DFT results

With r2SCAN+rVV10, we obtain for Rb3 Te6 U2 Y1 (No. 12) an E above hull of 1 meV/atom, a cohesive energy Ec of 4.21 eV per atom, a density of 5.72 g/cm³ and a formation energy per atom including spin-orbit coupling of -1.352 eV per atom.
Calculations on Ba1 F7 Nb1 (No. 205) with r²SCAN yield an E above hull of 0.0 meV/atom, a cohesive energy Ec of 5.38 eV per atom and a density of 4.97 g/cm³.
With r2SCAN+U, we obtain for Al1 Mn1 O6 Te1 (No. 15) an E above hull of 81 meV/atom, a density of 5.47 g/cm³ and a formation energy per atom including spin-orbit coupling of -1.983 eV per atom.
With r2SCAN+U, we obtain for F11 Mo2 Y1 (No. 72) an E above hull of 6 meV/atom and a density of 4.20 g/cm³.
Calculations on Cl6 Sr1 Tl1 U1 (No. 163) with r2SCAN+U yield an E above hull of 63 meV/atom and a density of 3.88 g/cm³.
Calculations on F6 Fe1 Fr1 Ni1 (No. 74) with r2SCAN+U yield an E above hull of 0.0 meV/atom, a density of 5.31 g/cm³ and a formation energy per atom including spin-orbit coupling of -2.671 eV per atom.
Calculations on NbO2Br (Pnma) with r2SCAN+rVV10 yield an E above hull of 0.0 meV/atom, a cohesive energy Ec of 5.86 eV per atom and a density of 4.91 g/cm³.
With r2SCAN+rVV10, we obtain for Cd5 S4 Te1 (No. 119) an E above hull of 23 meV/atom, a cohesive energy Ec of 2.85 eV per atom, a density of 5.08 g/cm³ and a formation energy per atom including spin-orbit coupling of -0.706 eV per atom.
Calculations on C22H18Cl2N2Pd (No. 2) with r2SCAN+rVV10 yield an E above hull of 199 meV/atom, a cohesive energy Ec of 5.13 eV per atom and a density of 1.80 g/cm³.
Calculations on K3 O8 Sc1 Ta2 (No. 164) with r²SCAN yield an E above hull of 77 meV/atom, a cohesive energy Ec of 6.11 eV per atom, a density of 4.73 g/cm³ and a formation energy per atom including spin-orbit coupling of -2.882 eV per atom.
Calculations on Br6 K3 Na2 Rb1 (No. 12) with r2SCAN+rVV10 yield an E above hull of 29 meV/atom, a cohesive energy Ec of 3.12 eV per atom and a density of 3.07 g/cm³.
With r2SCAN+rVV10, we obtain for Ca2Ga2Se2S3 (P-3m1) an E above hull of 35 meV/atom, a cohesive energy Ec of 4.28 eV per atom and a density of 3.64 g/cm³.
With r2SCAN+rVV10, we obtain for Ba8 H2 O1 Sb4 (No. 139) an E above hull of 6 meV/atom, a cohesive energy Ec of 3.87 eV per atom, a density of 5.25 g/cm³ and a formation energy per atom including spin-orbit coupling of -1.440 eV per atom.
Calculations on Ba3Cr2O6 (R-3c) with r2SCAN+U yield an E above hull of 0.0 meV/atom and a density of 6.26 g/cm³.
With r2SCAN+rVV10, we obtain for Br6 Cu2 K2 Pb1 (No. 12) an E above hull of 68 meV/atom, a cohesive energy Ec of 3.09 eV per atom, a density of 4.23 g/cm³ and a formation energy per atom including spin-orbit coupling of -1.050 eV per atom.
With r²SCAN, we obtain for CaAg2MgF6 (P21/c) an E above hull of 37 meV/atom, a cohesive energy Ec of 4.34 eV per atom and a density of 4.87 g/cm³.
With r²SCAN, we obtain for Be1 F3 Rb1 (No. 19) an E above hull of 0.0 meV/atom, a cohesive energy Ec of 4.82 eV per atom and a density of 3.11 g/cm³.
With r2SCAN+rVV10, we obtain for C7H9NO4S (No. 2) an E above hull of 204 meV/atom, a cohesive energy Ec of 4.71 eV per atom and a density of 1.76 g/cm³.
With r²SCAN, we obtain for O2 Pd1 Rb2 (No. 71) an E above hull of 0.0 meV/atom, a cohesive energy Ec of 3.37 eV per atom and a density of 5.74 g/cm³.
Calculations on Ge1 S3 Se1 Zr1 (No. 36) with r2SCAN+rVV10 yield an E above hull of 76 meV/atom, a cohesive energy Ec of 4.66 eV per atom and a density of 4.18 g/cm³.
Calculations on rhombohedral lanthanum tungsten nitride with r²SCAN yield an E above hull of 0.0 meV/atom, a cohesive energy Ec of 6.47 eV per atom, a density of 9.34 g/cm³ and a formation energy per atom including spin-orbit coupling of -1.209 eV per atom.
With r²SCAN, we obtain for Li2S2 (dilithium disulfide) (No. 136) an E above hull of 50 meV/atom, a cohesive energy Ec of 3.35 eV per atom and a density of 1.67 g/cm³.
With r²SCAN, we obtain for Ba1 Mg2 O8 V2 (No. 148) an E above hull of 6 meV/atom, a cohesive energy Ec of 5.84 eV per atom and a density of 4.15 g/cm³.
Calculations on NH4HCO2 (No. 7) with r2SCAN+rVV10 yield an E above hull of 56 meV/atom, a cohesive energy Ec of 4.07 eV per atom and a density of 1.39 g/cm³.